Computed values

| Compound | Symmetry | Theory | min. optical phonon freq. at Γ (imag. as negative) [cm⁻¹] |
|---|---|---|---|
| Nb1 Ta2 | No. 139 | DFT-LDA | 139.9 |